Simulation summary

According to SevenNet-l3i5 (machine-learned potential), Ga3Al2PSb4 (R3m, rhombohedral) has a unit cell volume (hexagonal axes, 30 atoms) of 835.4 Å³.
At the DFT-r2SCAN level, TiNbAl6 (P4/mmm) shows a unit cell volume of 124.5 Å³, a number of atoms in the cell of 8 and a volume per atom of 15.56 Å³.
According to rVV10, HfSnS3Te (P3m1, trigonal) has a unit cell volume (Z = 1) of 154.5 Å³.
According to r²SCAN+rVV10, Pb2SICl (P3m1) has a unit cell volume of 161.2 Å³, a number of atoms in the cell of 5 and a volume per atom of 32.25 Å³.
According to MS-PBEl, Cd3HgS2Se2 (R3m, rhombohedral) has a unit cell volume (hexagonal axes) of 667.4 Å³, a number of formula units Z of 3 and a volume per atom of 27.81 Å³.
According to DFT-r2SCAN, B2 NiAl has a unit cell volume of 23.42 Å³ and a number of formula units Z of 1.
According to DFT-r2SCAN, ABW-type LiZnPO4·H2O has a unit cell volume (40 atoms) of 426.8 Å³ and a volume per atom of 10.67 Å³.
At the SevenNet-0 (machine-learned potential) level, NaBaAgVSe4 (I-4, tetragonal) shows a unit cell volume of 458.6 Å³, a number of atoms in the cell of 16 and a volume per atom of 28.67 Å³.
According to r²SCAN+rVV10, C28H24CoN4O10 (P-1) has a unit cell volume of 617.1 Å³ and a number of atoms in the cell of 67.
According to DFT-r2SCAN, Ba2Au3Ge5 (P4mm, tetragonal) has a unit cell volume (10 atoms) of 228.9 Å³.
At the DFT-PBEsol level, Li4CuNBrCl (Imm2, orthorhombic) shows a unit cell volume (16 atoms) of 256.8 Å³.
According to HISS+SOC, SnZn3S4 (P-43m, cubic) has a unit cell volume of 181.7 Å³ and a number of formula units Z of 1.
According to DFT-PBEsol, AlIn2GaTe3Se (Immm, orthorhombic) has a unit cell volume of 413.4 Å³ and a number of atoms in the cell of 16.
At the DFT-HSE06 level, Hf2Al (Cmcm, orthorhombic) shows a unit cell volume (12 atoms) of 242.0 Å³ and a volume per atom of 20.17 Å³.
According to r²SCAN+rVV10, BiGaCl6 (P1, triclinic) has a unit cell volume of 227.3 Å³ and a number of formula units Z of 1.
At the r²SCAN+D4 level, BeHg4S4Se (R3m, rhombohedral) shows a unit cell volume (hexagonal axes, Z = 3) of 717.9 Å³.
At the PET-MAD-S 1.6 (machine-learned potential) level, InGaN2 (R3m, rhombohedral) shows a unit cell volume (hexagonal axes) of 161.5 Å³ and a number of atoms in the cell of 12.
At the DFT-r2SCAN level, HgPb2P2 (P-3m1, trigonal) shows a unit cell volume of 157.8 Å³ and a number of formula units Z of 1.
According to DFT-PBE, WSi (P-6m2, hexagonal) has a unit cell volume of 29.99 Å³, a number of atoms in the cell of 2 and a volume per atom of 14.99 Å³.
At the PET-MAD-S 1.6 (machine-learned potential) level, Ti5N4 (R-3m, rhombohedral) shows a unit cell volume (hexagonal axes, 27 atoms) of 283.5 Å³.
According to PBE+D3(BJ), InBP2 (P-3m1, trigonal) has a unit cell volume (8 atoms) of 140.4 Å³ and a volume per atom of 17.54 Å³.
At the DFT-PBEsol level, TiIrZnAl (F-43m, cubic) shows a unit cell volume of 226.1 Å³ and a number of formula units Z of 4.
According to DFT-r2SCAN, A15 W3Si (Pm-3n) has a unit cell volume of 118.6 Å³ and a number of formula units Z of 2.
At the DFT-r2SCAN level, Lu2MoO6 (C2/c) shows a unit cell volume of 877.0 Å³ and a number of atoms in the cell of 72.